Crystal & Symmetry & Case & Method & Remark & Result \\
\hline
ZrSiO4 & I41/amd & P on Si's site next to a vacancy of Si & HSE & P_Si–v_Si(+1) can rearrange into a lower defect; the host may rearrange around P_Si–v_Si(+1); P_Si–v_Si can rearrange into a lower defect & donor level (+1/0) above Ev 1.90 eV; donor level (+1/0) below Ec 4.55 eV \\
InAl2Sb3 & Cc, no. 9 & Mg replacing Al, site 4a at 0.0 0.25 0.5, in the growth that favours it most & r²SCAN+rVV10 with HSE06 band edges & - & formation energy in the 0 charge state with the Fermi level at the valence band maximum 0.89 eV; formation energy in the -1 charge state with the Fermi level at the valence band maximum 0.92 eV \\
FrSmO2 & R-3m & - & r²SCAN & - & dNN(Sm–O) 2.40 Å; dNN(Fr–O) 3.17 Å \\
Ba2LaTi2O7 & I4/mmm, no. 139 & - & r²SCAN+U & - & Drude plasma energy ħΩ_p 1.48 eV; Fermi-surface rms average of vF 3.62 ×10⁵ m/s; product of resistivity and mean free path 81.6 ×10⁻¹⁶ Ω m²; minimum plasma energy ħω_p 0.02 eV; maximum plasma energy ħω_p 1.81 eV; product of resistivity and electron mean free path along the most favourable axis 54.4 ×10⁻¹⁶ Ω m² \\
ScTi2O5 & Cc, no. 9 & - & r²SCAN+U & - & maximum local magnetic moment 0.62 μ_B; volume magnetization μ0M 0.13 T; energy of the lowest non-ferromagnetic order relative to the ferromagnetic state 1 meV per magnetic atom \\
S0.5Ge0.3Te0.2 glass & - & - & r²SCAN+rVV10 & a learned potential made the glass; this method failed its lab check; its conductivities tend to be low & Allen–Feldman κ at 100 K 0.139 W m-1 K-1; Allen–Feldman κ at 150 K 0.153 W m-1 K-1; Allen–Feldman κ at 200 K 0.161 W m-1 K-1; Allen–Feldman κ at 250 K 0.165 W m-1 K-1; Allen–Feldman κ at 400 K 0.171 W m-1 K-1; Allen–Feldman κ at 500 K 0.172 W m-1 K-1 \\
cubic ZrRu(111) on top of orthorhombic BaSi2O5(100) & - & - & r²SCAN+rVV10 & this method failed a lab check: work of separation & work per unit area to separate the interface into two free surfaces 1.02 J m-2 \\
Na2Li2B2O5 & Cmcm, no. 63 & - & r²SCAN & - & electric field gradient Vzz at Li 0.083 ×10²¹ V/m²; lithium electric field gradient (EFG) asymmetry parameter 0.53; Li quadrupolar coupling constant CQ (absolute value) 0.081 MHz; maximum lithium nuclear quadrupole resonance (NQR) frequency 0.042 MHz; electric field gradient Vzz at B 2.60 ×10²¹ V/m²; boron electric field gradient (EFG) asymmetry parameter 0.43 \\
DyAl2 & Fd-3m, no. 227 & - & r²SCAN & - & Drude plasma energy ħΩ_p 3.64 eV; Fermi-surface rms average of vF 3.76 ×10⁵ m/s; product of resistivity and mean free path 16.9 ×10⁻¹⁶ Ω m² \\
ZnSbF5 & C2/c, no. 15 & - & r²SCAN & - & electron effective mass along c 2.2 m₀; electron mass parallel to the b-axis 8.3 m₀; effective electron mass along a* 48 m₀ \\
BaAuP & P6_3/mmc, no. 194 & - & r²SCAN+rVV10 & - & Drude plasma energy ħΩ_p 1.10 eV; Fermi-surface rms average of vF 3.90 ×10⁵ m/s; product of resistivity and mean free path 167 ×10⁻¹⁶ Ω m²; minimum plasma energy ħω_p 0.69 eV; maximum plasma energy ħω_p 1.26 eV; product of resistivity and electron mean free path along the most favourable axis 136 ×10⁻¹⁶ Ω m² \\
Li2FeF4 & I4_1/amd, no. 141 & - & r²SCAN+U & - & theoretical density 3.45 g/cm^3; signed distance to the hull of all other phases (positive above) 58 meV/atom \\